DFT results

r²SCAN gives BaMgIn2Ga2 (P-3m1) a CIELAB lightness of 85, a redness (a*) of -1, a colour coordinate b* of 1 and a CIE 1976 a,b chroma of 2. r2SCAN+rVV10 predicts that Tl5BrCl4 (R-3m, No. 166) has a formation energy relative to the convex hull of 38 meV per atom, an atomization energy per atom of 2.97 eV per atom, a mass density of 6.28 g cm⁻³ and a formation energy E_f calculated with spin–orbit coupling (SOC) of -1.037 eV per atom. HSE06 with spin–orbit coupling gives holes in the valence band of Tl2PbZrS4 (C2/c, No. 15) a Seebeck coefficient α for a doping density of 1e+18/cm³ at 600 K of 468 μV K⁻¹, a Seebeck coefficient α for a doping density of 1e+19/cm³ at 600 K of 274 μV K⁻¹, a Seebeck coefficient α for a doping density of 1e+20/cm³ at 600 K of 114 μV K⁻¹ and a Seebeck coefficient α for a doping density of 1e+21/cm³ at 600 K of 56 μV K⁻¹. r²SCAN predicts that CuSnCl3 (R3c, No. 161) has a net magnetic moment μ of 0.0 μB per atom. r²SCAN gives Ba2CuRuO6 (I4/mmm) a θCW of 151 K. PBEsol gives In3PSb2 (Imm2, No. 44) a min. optical phonon freq. at Γ (imag. as negative) of 38.91 cm^-1, an average κL at 300 K of 9.950 W/(m K) and an average κL at 300 K (isotopically pure) of 9.990 W/(m K). r2SCAN+rVV10 predicts that MoC(10-10) (P-6m2) on top of La2O3(01-11) (P-3m1), coincidence cell 3 has a minimum interfacial distance of 1.35 Å and a potential step due to the interface dipole of 1.94 eV. r2SCAN+rVV10 gives non-crystalline Ge–Si–As–Se (21 at.% Ge, 18 at.% Si, 27 at.% As and 34 at.% Se) (remark: a learned potential made the glass) an average As Born effective charge Z* of -0.50 e, an average Ge Born effective charge Z* of 1.69 e, an average Se Born effective charge Z* of -1.69 e and an average Si Born effective charge Z* of 2.01 e. BEEF-vdW gives the (1 1 0) facet of Ca2Sn2AsP (P4mm, No. 99) (8.9 Å film) an electronic density of states near the Fermi level (within about 0.2 eV) of 0.223 states/eV per atom. r2SCAN+D3(BJ) predicts that a two-dimensional (2D) nanosheet of HfSe3 (P2_1/m, No. 11) (1 layer) has a cleaving energy of 0.4 J m⁻². r²SCAN gives Y2CoNi3P4 (P-4m2, No. 115) a N(EF) of 0.20 per eV per atom. r2SCAN+rVV10 predicts that the 1L phosphorene/Ag(111) interface has an unrelaxed work of separation W_sep of 0.863 J m⁻², an interlayer distance of 2.688 Å, a WF of the contact of 4.646 eV and an E_vac(with sheet) − E_vac(without sheet) of -0.050 eV. r2SCAN+rVV10 predicts that neutral antisite Ni on the Co sublattice in Co3NiO8 (R-3m, No. 166) (24-atom cell) has a total spin moment ms of the cell of 5 μB. r²SCAN gives CuInSeS (Cc, No. 9) an average net Bader charge per Cu atom of 0.48 e, an average net Bader charge per In atom of 1.20 e, an average net Bader charge per Se atom of -0.77 e and an average net Bader charge per S atom of -0.91 e. r²SCAN gives LaScS2 (R-3m, No. 166) (remark: metallic, and in good metals electrons carry most of the heat) a carrier thermal conductivity at 300 K according to the Wiedemann–Franz law of 33 W/(m K), a B/G of 1.92, a P-wave velocity VP of 5.70 km s⁻¹, a S-wave velocity VS of 3.16 km s⁻¹, an average sound velocity of 3.52 km s⁻¹, a θD of 378 K and a minimum lattice contribution to the thermal conductivity of 0.87 W/(m K). r²SCAN gives HfO2 (P42/nmc) (+1.2% biaxial strain in the (100) plane) a unit cell dimension c of 5.265 Å, a mass density of 10.35 g cm⁻³, an avg. NN distance rNN of 2.054 Å, a min. O–1NN distance of 2.047 Å, a longest O–neighbour distance in the first coordination sphere of 2.067 Å and an out-of-plane strain ε⊥ for the (100) orientation of -0.949 %. In experiments on unstrained HfO2 (phase not stated), the density is 10.108 g/cm³ (X-ray diffraction).